r²SCAN with HSE06's shift gives amorphous Si81B19 oxynitride with 55% N (remark: a learned potential made the glass) a calculated Tauc-plot optical bandgap of 4.951 eV and a n(633 nm) of 1.787.

r²SCAN with HSE06's shift predicts that a-(Si0.87Ge0.13)O2 (remark: a learned potential made the glass) has a calculated Tauc-plot optical bandgap of 6.184 eV and a n(633 nm) of 1.498.